Calculated properties

crystal, symmetry, case, functional, work function φ [eV]
GeTe3, P-3m1, (11-20) face, r²SCAN+rVV10, 4.7
Ge3N4, P31c, "(10-10) surface, ending in 2 Ge over N", r²SCAN, 6.2
Cu4KAs2, R-3m, "(01-12) face, terminated by half a plane of K, with Cu beneath", r²SCAN, 3.1
Mn6CoOs, Cmmm, (110) surface, r²SCAN, 4.1
RhAsP, P21, "(001) face, film 13.7 angstroms in thickness", rev-vdW-DF2, 5.2
L12 Ag3Mg, -, (221) face, r²SCAN, 4.1
V2Fe3Ge2, R3m, "(01-12) surface, ending in half a plane of Fe over 2 Ge", r²SCAN, 4.8
ordered Ta0.5Nb0.5Mo, P4/mmm, "(110) face, film 4.5 angstroms in thickness", rMS-RPBEl, 4.3
Cr4GeTe8, F-43m, "(111) face, Cr-terminated, with 3 Te beneath", r²SCAN+rVV10, 4.6
PrNi2Bi2, P4/nmm, "(110) surface, no spin", r²SCAN+rVV10, 3.8
Ti3P, P42/n, (211) face, r²SCAN, 4.0
Ag2Ca, Imma, "(011) face, Ag-terminated, with CaAg beneath", r²SCAN, 3.5